Simulation summary

* TiAg2Au (space group Fmmm): BEEF-vdW magnetic moment 0.3 μB/atom
* La2AgAu4Al3 (space group P-4m2): r2SCAN plasma frequency 4.20 eV, rms Fermi velocity 5.28 ×10⁵ m/s, resistivity times mean free path 16.4 ×10⁻¹⁶ Ω m², lowest plasma frequency 2.88 eV, highest plasma frequency 4.72 eV, resistivity times mean free path along best axis 13.1 ×10⁻¹⁶ Ω m²
* B19 VPt: PBEsol lowest optical phonon at the zone centre (negative if imaginary) 95.11 cm⁻¹
* MgPd5Zn2 (space group I4/mmm): LDA density of states within about 0.2 eV of the Fermi level 0.190 states/eV per atom